First-principles data

compound	theory	remark	300 K min. thermal conductivity (Cahill-Pohl) [W/m-K]	high-T Cahill-Watson-Pohl minimum thermal conductivity [W/m-K]	longitudinal sound speed cL [km/s]	shear wave velocity [km/s]
melt-quenched amorphous tin indium zinc oxide (Sn0.53In0.35Zn0.12O1.705)	r2SCAN+rVV10	a learned potential made the glass	0.94	1.1	5.15	2.60